Simulation summary

We ran r²SCAN on Hf2Al2C3 in C2/m and found that its volume of the unit cell is 176.1 Å³ and its number of atoms in the cell is 14. We ran HSEsol on Na3As (trisodium arsenide) in P63/mmc and found that its unit cell volume (Z = 2) is 194.8 Å³ and its volume per atom is 24.35 Å³. We ran r²SCAN on HfZr3SiO10 in R3m and found that its volume of the conventional unit cell (hexagonal axes, 45 atoms) is 464.5 Å³ and its volume per atom is 10.32 Å³. We ran SOGGA on Ti4Cu3 in I4/mmm and found that its unit-cell volume is 198.8 Å³ and its number of atoms in the cell is 14. We ran rev-vdW-DF2 on InGaSbBr in P3m1 and found that its volume of the conventional unit cell (Z = 2) is 256.6 Å³ and its volume per atom is 32.07 Å³. We ran EAM (force field) on Zr2TiCo3Cu6 in Cmcm (remark: doubtful: it relaxed to a cell whose proportions differ from the given one's by over 8%) and found that its conventional cell volume is 638.2 Å³ and its number of formula units Z is 4. We ran SevenNet-0 (machine-learned potential) on Si3CGe2 in P3m1 and found that its cell volume is 103.2 Å³ and its number of atoms in the cell is 6. We ran r²SCAN on La2PdCuGe6 in P4mm and found that its unit-cell volume is 199.6 Å³ and its number of atoms in the cell is 10.